Simulation summary

| compound | space group | method | result |
|---|---|---|---|
| Zr$_{2}$CSi | R-3m, #166 | DFT-PBE | unit cell volume (hexagonal axes, Z = 3) 193.9 Å³ |
| YInW2N6 | Pbca | DFT-r2SCAN | unit cell volume 1152 Å³; number of formula units Z 8 |
| GaAlZnSiAs$_{4}$ | I-4, #82 | rSCAN | unit cell volume (16 atoms) 354.8 Å³; volume per atom 22.18 Å³ |
| zirconium(IV) nitride | Pnma, #62 | DFT-PBEsol | unit cell volume (28 atoms) 339.8 Å³ |
| ordered Sn$_{0.125}$Si$_{0.875}$ | R3, #146 | DFT (LDA) | unit cell volume (hexagonal axes) 454.2 Å³; number of atoms in the cell 24 |
| Bi2SeS2 | Pnma | DFT-HSE06 | unit cell volume 561.2 Å³; number of formula units Z 4 |
| TiGaSbO$_{6}$ | P2$_{1}$2$_{1}$2, #18 | r2SCAN+rVV10 | unit cell volume (Z = 4) 381.6 Å³; volume per atom 10.60 Å³ |
| Pt$_{2}$MnSe$_{6}$ | C2/m, #12 | rVV10 | unit cell volume 412.3 Å³; number of formula units Z 2 |
| MgBeSe$_{2}$ | I-42d, #122 | DFT-r2SCAN | unit cell volume 341.3 Å³; number of formula units Z 4 |
| Hf$_{4}$BeSr$_{23}$O$_{32}$ | Cm, #8 | DFT-PBEsol | unit cell volume (120 atoms) 2029 Å³ |
| lithium phosphate | P-43m, #215 | DFT-PBEsol | unit cell volume 123.1 Å³; number of formula units Z 1; volume per atom 15.38 Å³ |
| GaSnInTe$_{3}$ | Fmm2, #42 | BEEF-vdW | unit cell volume 759.7 Å³; number of formula units Z 4 |
| Mo$_{3}$NbO$_{11}$ | R3m, #160 | DFT-r2SCAN | unit cell volume (hexagonal axes) 696.6 Å³; number of formula units Z 3 |
| W$_{2}$SO$_{5}$ | P4mm, #99 | DFT-r2SCAN | unit cell volume (Z = 1) 144.0 Å³; volume per atom 18.00 Å³ |
| silicon carbide | P6$_{3}$/mmc, #194 | PET-OMAD-S (machine-learned potential) | unit cell volume (4 atoms) 33.37 Å³ |
| copper indium sulfide | Pnma, #62 | DFT-PBEsol | unit cell volume 306.6 Å³; number of atoms in the cell 16 |
| InBa$_{2}$O$_{4}$ | I4/mmm, #139 | DFT-r2SCAN | unit cell volume (Z = 2) 237.2 Å³; volume per atom 16.94 Å³ |
| cubic Laves phase Al$_{2}$Lu | - | DFT-r2SCAN | unit cell volume 457.0 Å³; number of atoms in the cell 24 |
| Cd3PbSSeTe2 | Fmmm | DFT-PBEsol | unit cell volume (64 atoms) 1637 Å³; volume per atom 25.59 Å³ |
| BeCN$_{2}$ | I-4m2, #119 | DFT-r2SCAN | unit cell volume (Z = 2) 75.60 Å³; volume per atom 9.450 Å³ |
| SbGaN$_{2}$ | P3m1, #156 | DFT-PBEsol | unit cell volume 63.33 Å³; number of atoms in the cell 4 |
| FeTa$_{5}$ | P4/mmm, #123 | PET-OMat-S (machine-learned potential) | unit cell volume (6 atoms) 102.0 Å³ |
| Al$_{4}$GaAg$_{3}$La$_{2}$ | P-4m2, #115 | DFT-r2SCAN | unit cell volume 211.1 Å³; number of atoms in the cell 10 |
| CuLaBaSe$_{4}$ | I4mm, #107 | DFT-HSE06 | unit cell volume (14 atoms) 353.3 Å³ |
| CuLiRb$_{2}$Te$_{2}$ | P-4m2, #115 | DFT-PBE | unit cell volume 187.5 Å³; number of atoms in the cell 6; volume per atom 31.25 Å³ |
| NaIO2Br2 | Cmcm | DFT-PBEsol | unit cell volume (24 atoms) 625.1 Å³ |
| PdNb$_{3}$ | Cmmm, #65 | SevenNet-l3i5 (machine-learned potential) | unit cell volume (8 atoms) 140.0 Å³ |
| thorium nitride fluoride | R-3m, #166 | optB86b-vdW | unit cell volume (hexagonal axes, Z = 6) 281.7 Å³; volume per atom 15.65 Å³ |
| germanium carbide | R-3m, #166 | PET-OMat-S (machine-learned potential) | unit cell volume (hexagonal axes) 150.8 Å³; number of atoms in the cell 12 |
| TaZnO$_{3}$F | P-1, #2 | DFT-r2SCAN | unit cell volume 152.9 Å³; number of formula units Z 2 |
| Ga$_{5}$ZnO$_{8}$ | F-43m, #216 | DFT-r2SCAN | unit cell volume 593.6 Å³; number of formula units Z 4 |
| InAlTl$_{2}$Se$_{4}$ | I-42m, #121 | rev-vdW-DF2 | unit cell volume 445.1 Å³; number of formula units Z 2; volume per atom 27.82 Å³ |